DFT results

| crystal | space group | theory | result |
|---|---|---|---|
| VNi2Al3 | P4/mmm | DFT-PBEsol | unit-cell volume (6 atoms) 74.75 Å³; volume per atom 12.46 Å³ |
| Hf2ZrC | C2/m | DFT-PBEsol | volume of the conventional unit cell 143.9 Å³; number of atoms in the cell 8; volume per atom 17.98 Å³ |
| Ru2IrO6 | P-3m1 | DFT-PBEsol | cell volume V (Z = 1) 83.78 Å³ |
| SnGeSi3 | Imm2 | DFT-PBEsol | volume of the unit cell 461.8 Å³; number of formula units Z 4 |
| CdHSI | Pmn21 | vdW-DF3-opt2 | cell volume V 187.8 Å³; number of atoms in the cell 8 |
| K3PmHo2Se6 | C2/m | r2SCAN+rVV10 | unit cell volume (24 atoms) 690.2 Å³ |
| Fe8Co3 | C2/m | DFT-r2SCAN | volume of the unit cell (22 atoms) 252.8 Å³; volume per atom 11.49 Å³ |
| Pt8Co2ZnHg | I4/mmm | DFT-r2SCAN | conventional cell volume (24 atoms) 355.7 Å³ |